{"formula": "Nb4AuC2Sb", "sg": "P-6m2", "xc": "DFT-r2SCAN", "real part of the dielectric constant at a wavelength of 633 nm": -1.2, "ε″(633 nm)": 22}
{"formula": "tetragonal Mg4Rh3Zn", "sg": "I4/mmm", "xc": "DFT-r2SCAN", "real part of the dielectric constant at a wavelength of 633 nm": -12, "ε″(633 nm)": 16}
{"formula": "orthorhombic BaPd5P3", "sg": "Cmcm", "xc": "DFT-r2SCAN", "real part of the dielectric constant at a wavelength of 633 nm": -0.04, "ε″(633 nm)": 17}
{"formula": "tetragonal ScTi3Rh12", "sg": "P4/mmm", "xc": "DFT-r2SCAN", "real part of the dielectric constant at a wavelength of 633 nm": -6.7, "ε″(633 nm)": 38}
{"formula": "orthorhombic LaAgGa2", "sg": "Pnma", "xc": "DFT-r2SCAN", "real part of the dielectric constant at a wavelength of 633 nm": 1.9, "ε″(633 nm)": 32}
{"formula": "monoclinic YZrPt2", "sg": "P21/m", "xc": "DFT-r2SCAN", "real part of the dielectric constant at a wavelength of 633 nm": 2.4, "ε″(633 nm)": 12}
{"formula": "hexagonal LaPd2Cu3", "sg": "P6/mmm", "xc": "DFT-r2SCAN", "real part of the dielectric constant at a wavelength of 633 nm": -3.8, "ε″(633 nm)": 16}
{"formula": "orthorhombic Ti2NbP", "sg": "Cmcm", "xc": "DFT-r2SCAN", "real part of the dielectric constant at a wavelength of 633 nm": 2.1, "ε″(633 nm)": 21}
{"formula": "tetragonal HfZrGa2", "sg": "I41md", "xc": "DFT-r2SCAN", "real part of the dielectric constant at a wavelength of 633 nm": 0.31, "ε″(633 nm)": 14}
{"formula": "tetragonal Mg5InGa", "sg": "P4/mmm", "xc": "DFT-r2SCAN", "real part of the dielectric constant at a wavelength of 633 nm": -25, "ε″(633 nm)": 24}
{"formula": "HfZr3Zn4", "sg": "P4/mmm", "xc": "DFT-r2SCAN", "real part of the dielectric constant at a wavelength of 633 nm": 8.0, "ε″(633 nm)": 28}
{"formula": "orthorhombic Ba2AgAu3", "sg": "Fmmm", "xc": "DFT-r2SCAN", "real part of the dielectric constant at a wavelength of 633 nm": -4.0, "ε″(633 nm)": 14}
{"formula": "tetragonal HfWAl6", "sg": "P4/mmm", "xc": "DFT-r2SCAN", "real part of the dielectric constant at a wavelength of 633 nm": 12, "ε″(633 nm)": 25}
{"formula": "Ba6IrPt2", "sg": "R-3", "xc": "DFT-r2SCAN", "real part of the dielectric constant at a wavelength of 633 nm": 0.22, "ε″(633 nm)": 9.6}
{"formula": "Mg5Au3Zn", "sg": "P63/mcm", "xc": "DFT-r2SCAN", "real part of the dielectric constant at a wavelength of 633 nm": -25, "ε″(633 nm)": 14}
{"formula": "rhombohedral PdPt3Al4", "sg": "R3", "xc": "DFT-r2SCAN", "real part of the dielectric constant at a wavelength of 633 nm": -1.4, "ε″(633 nm)": 19}